Calculated properties

crystal; space group; method; result
Bi₂Pd₄ZrCa; R3̄m, rhombohedral; PET-MAD-S 1.6 (machine-learned potential); unit-cell volume (hexagonal axes, Z = 3) 494.3 Å³
Zr₃CeO₈; Amm2, orthorhombic; DFT-PBEsol; unit-cell volume (24 atoms) 277.5 Å³
Ga₅CoTi; Cmmm, orthorhombic; DFT (r2SCAN); "unit-cell volume 422.2 Å³; number of formula units Z 4"
Sn₂Pt₃PdLa₂; P3m1, trigonal; DFT (r2SCAN); "unit-cell volume (Z = 1) 177.4 Å³; volume per atom 22.17 Å³"